Computed values

crystal  space group  method  result
AgC2Sc  P4/nmm  PET-OMat-S (machine-learned potential)  cell volume 103.1 Å³; number of atoms in the cell 8
AlInLa2O6  R-3  SevenNet-0+D3(BJ) (machine-learned potential)  cell volume (hexagonal axes) 375.6 Å³; number of formula units Z 3; volume per atom 12.52 Å³
CoNiPd2  P4/mmm  GGA-PBEsol  unit cell volume 50.66 Å³; number of formula units Z 1; volume per atom 12.66 Å³
Li2ZnSiO4  I-4  r2SCAN+U  volume of the conventional unit cell (Z = 2) 162.6 Å³
GeLa3Si2Zn3  R32  optB88-vdW  unit cell volume (hexagonal axes) 627.9 Å³; number of formula units Z 3
CdMg4Se6Zn  P3m1  SevenNet-0 (machine-learned potential)  cell volume V 323.3 Å³; number of atoms in the cell 12
Br6Cs4Mg  I4/mcm  r2SCAN meta-GGA  cell volume V 3936 Å³; number of formula units Z 8; volume per atom 44.73 Å³
Ba2BiO6Sb  R-3  GGA-PBEsol  unit cell volume (hexagonal axes) 466.7 Å³; number of formula units Z 3
CrW4  I4/m  r2SCAN meta-GGA  volume of the unit cell 150.9 Å³; number of formula units Z 2
Br4LaLi  R-3m  vdW-DF-C09  cell volume V (hexagonal axes, Z = 3) 485.8 Å³
rubidium cobalt fluoride  P4/mmm  r2SCAN meta-GGA  volume of the conventional unit cell (Z = 1) 68.65 Å³
B2 MnZn  Pm-3m  GGA-PBEsol  cell volume (Z = 1) 25.35 Å³
layered lithium chromium oxide  -  GGA-PBEsol  unit cell volume (hexagonal axes) 104.1 Å³; number of atoms in the cell 12; volume per atom 8.675 Å³
Bi2UO6  Immm  r2SCAN meta-GGA  unit cell volume 245.5 Å³; number of formula units Z 2; volume per atom 13.64 Å³
perovskite barium zirconium sulfide  Pnma  GGA-PBEsol  cell volume (Z = 4) 486.9 Å³
Co3GaHfTa  P-6m2  AM05  conventional cell volume (Z = 2) 157.3 Å³
CrSnTe3  R-3  DFT-LDA  cell volume (hexagonal axes, 30 atoms) 844.6 Å³; volume per atom 28.15 Å³
CSi2  P-3m1  GGA-PBE  cell volume V 79.72 Å³; number of formula units Z 2
La(SO4)Br  C2/m  r2SCAN meta-GGA  cell volume V 484.1 Å³; number of formula units Z 4; volume per atom 17.29 Å³
Ta2O5  I4/mmm  MACE-MPA-0+D3(BJ) (machine-learned potential)  unit cell volume (14 atoms) 263.4 Å³
Li4OS  P4/mmm  SevenNet-l3i5 (machine-learned potential)  unit cell volume (6 atoms) 70.73 Å³
NbNi3Se5  Pmn21  r2SCAN+rVV10  unit cell volume (18 atoms) 316.1 Å³
InNiPdSc  F-43m  r2SCAN+rVV10  unit-cell volume (Z = 4) 258.1 Å³
Au3Ge4La2Pd  P-4m2  r2SCAN meta-GGA  unit cell volume (10 atoms) 206.8 Å³